| crystal | symmetry | method | effective density of states for holes at T = 300 K [cm^-3] | separation of the two highest valence bands in the VBM spin channel [eV] | absolute energy difference between the majority- and minority-spin VBMs [eV] |
|---|---|---|---|---|---|
| C₁₈H₃₀N₈NiO₁₀ | P1̄, no. 2 | r2SCAN+rVV10 | 5.7e+20 | 0.11 | 0.15 |
| CaZn₂MnF₈ | I4̄, no. 82 | r2SCAN+U | 1.9e+21 | 0.03 | 1.44 |
| SrMg30MnO32 | P4/mmm | r2SCAN+U | 5.9e+20 | 0.14 | 1.94 |
| Rb4Tb3NpS8 | R-3m | r2SCAN+rVV10 | 1e+20 | 0.00 | 1.74 |
| VO₂ | I4/m, no. 87 | r2SCAN+U | 6.3e+19 | 0.20 | 1.55 |
| BaTmPuO₆ | P3̄1c, no. 163 | r2SCAN meta-GGA | 9.8e+19 | 0.08 | 0.14 |
| GdGeSbO₆ | P312, no. 149 | r2SCAN meta-GGA | 9.7e+20 | 0.00 | 0.02 |
| Li₃Co₉O₁₆ | P1, no. 1 | r2SCAN+U | 3.1e+20 | 0.03 | 0.07 |